First-principles data

formula, space group, functional, result
Be4CdS5, No. 119, r2SCAN, volume of the unit cell (20 atoms) 326.3 Å³
Er2BiThO4, No. 123, r2SCAN, cell volume V (Z = 1) 142.5 Å³
Ga2SbAs, P3m1, PBEsol, unit cell volume 205.0 Å³; number of atoms in the cell 8
Cs15Bi(PO4)4Se4, No. 1, r2SCAN, unit cell volume (Z = 1) 1122 Å³
Cr2MoRu, R-3m, MACE-MPA-0 (machine-learned potential), volume of the conventional unit cell (hexagonal axes) 159.6 Å³; number of atoms in the cell 12
Cr4SeS5, No. 45, r²SCAN+rVV10, unit cell volume 1429 Å³; number of formula units Z 8; volume per atom 17.86 Å³
YBiAl2O6, No. 26, r2SCAN, unit cell volume 210.2 Å³; number of atoms in the cell 20
Cs2NaYH6, No. 225, HSE06, cell volume (40 atoms) 799.6 Å³; volume per atom 19.99 Å³
In2GaSb3, No. 44, PBEsol, cell volume 390.4 Å³; number of formula units Z 2
PbSn4Te5, No. 139, r²SCAN+rVV10, unit-cell volume 644.6 Å³; number of formula units Z 2; volume per atom 32.23 Å³
MnCuSe2, P-4m2, rVV10, unit cell volume (Z = 1) 85.96 Å³
GaAlPSb, No. 156, PBEsol, unit cell volume 97.08 Å³; number of formula units Z 1; volume per atom 24.27 Å³
Rh2S3, No. 60, LAK, volume of the conventional unit cell (20 atoms) 332.8 Å³
Ga6AlAs7, No. 160, PET-MAD-S 1.6 (machine-learned potential), "volume of the unit cell (hexagonal axes, Z = 3) 958.9 Å³"
Li2HgAlF8, No. 65, r2SCAN, unit-cell volume 266.6 Å³; number of atoms in the cell 24; volume per atom 11.11 Å³
GaAl4P2As3, No. 44, HSE06, conventional cell volume 436.7 Å³; number of formula units Z 2; volume per atom 21.83 Å³
SrRh3Sn2, No. 191, r2SCAN, unit cell volume 122.1 Å³; number of atoms in the cell 6
Ca2SiS4, No. 70, PET-OMat-S (machine-learned potential), unit cell volume 1375 Å³; number of atoms in the cell 56
Y2Al, Pnma, r2SCAN, unit-cell volume (Z = 4) 320.9 Å³
CePbAl2O6, No. 155, SevenNet-0 (machine-learned potential), unit cell volume (hexagonal axes) 332.2 Å³; number of atoms in the cell 30
LaOsSi3, No. 107, r2SCAN, conventional cell volume 183.5 Å³; number of formula units Z 2; volume per atom 18.35 Å³
ordered W0.8Mo0.2, No. 12, r2SCAN, unit-cell volume 158.6 Å³; number of atoms in the cell 10; volume per atom 15.86 Å³
Mg5CdTe6, P31m, PBEsol, volume of the conventional unit cell (12 atoms) 402.1 Å³; volume per atom 33.51 Å³
Mo2Ni5Pt5, No. 12, r2SCAN, volume of the unit cell (24 atoms) 320.6 Å³